DFT results

Ti$_{4}$CO [I4$_{1}$md] | PBEsol+DMFT | electronic specific heat coefficient: 6.762 mJ/(mol K²)
Pd$_{2}$NiSn [P4/mmm] | PBEsol+DMFT | electronic specific heat coefficient: 6.068 mJ/(mol K²)
MAX-phase Nb$_{2}$GaC | PBEsol+DMFT | electronic specific heat coefficient: 4.584 mJ/(mol K²)
Ni2Co5Cu [Cmmm] | PBEsol+DMFT | electronic specific heat coefficient: 121.76 mJ/(mol K²)
NiS2 [P-3m1] | PBEsol+DMFT | electronic specific heat coefficient: 3.213 mJ/(mol K²)
Co2CuAl4 [R-3m] | PBEsol+DMFT | electronic specific heat coefficient: 6.531 mJ/(mol K²)
La2NiCuO6 [R-3] | PBEsol+DMFT | electronic specific heat coefficient: 17.95 mJ/(mol K²)
Co$_{5}$Ni [P4/mmm] | PBEsol+DMFT | electronic specific heat coefficient: 93.48 mJ/(mol K²)
Nb$_{6}$Mn$_{7}$(10$\bar{1}$1) surface [R$\bar{3}$m], 4.1 Å thick layer | PBEsol+DMFT | electronic specific heat coefficient: 77.47 mJ/(mol K²)
MgTaCo$_{2}$ [Fm$\bar{3}$m], cell parameters taken from MgZrCo$_{2}$ | PBEsol+DMFT | electronic specific heat coefficient: 21.432 mJ/(mol K²)
Fe$_{2}$ScO [I4$_{1}$/amd], cell parameters taken from Fe$_{2}$InO | PBEsol+DMFT | electronic specific heat coefficient: 77.20 mJ/(mol K²)
TiMoC(11$\bar{2}$0) surface [R3m], 9.1 Å thick layer | PBEsol+DMFT | electronic specific heat coefficient: 6.228 mJ/(mol K²)
L21 TiFe$_{2}$Ga(1 1 0) surface, 6.1 Å thick layer | PBEsol+DMFT | electronic specific heat coefficient: 36.828 mJ/(mol K²)
Ba$_{2}$Ni$_{2}$Pd$_{2}$Sb$_{3}$ [I$\bar{4}$m2] | PBEsol+DMFT (remark: doubtful: differences from other cells or methods may come from unequal k-meshes, smearings or other settings) | electronic specific heat coefficient: 19.071 mJ/(mol K²)
L12 TiCo3 [Pm-3m], -0.75% biaxial strain in the (001) plane | PBEsol+DMFT | electronic specific heat coefficient: 23.744 mJ/(mol K²)
FeCo$_{2}$Ni$_{2}$ [R3m], -0.75% (0001) biaxial strain | PBEsol+DMFT | electronic specific heat coefficient: 67.70 mJ/(mol K²)
W$_{2}$RuPt [P4/mmm] | PBEsol+DMFT | electronic specific heat coefficient: 5.444 mJ/(mol K²)
NbSi$_{2}$ [Cmcm] | PBEsol+DMFT | electronic specific heat coefficient: 3.198 mJ/(mol K²) [expt.: NbSi2 (P6222): Sommerfeld coefficient = 3.45 mJ/(mol K²) (low-temperature specific heat)]
epsilon-TiO | PBEsol+DMFT | electronic specific heat coefficient: 0.526 mJ/(mol K²)
alpha-NiS | PBEsol+DMFT | electronic specific heat coefficient: 4.000 mJ/(mol K²) [expt.: Sommerfeld coefficient = 6 mJ/(mol K²) (NiAs type, approximate, metallic high-temperature or high-pressure phase)]
NiAl [Pmmn] | PBEsol+DMFT | electronic specific heat coefficient: 3.220 mJ/(mol K²)
V2Co3 [I4/mmm] | PBEsol+DMFT | electronic specific heat coefficient: 36.065 mJ/(mol K²)
BaVNiAs$_{2}$ [I$\bar{4}$m2], cell parameters taken from BaVNiP$_{2}$ | PBEsol+DMFT | electronic specific heat coefficient: 33.295 mJ/(mol K²)
Rh$_{3}$VAs$_{4}$ [Pm] | PBEsol+DMFT | electronic specific heat coefficient: 27.680 mJ/(mol K²)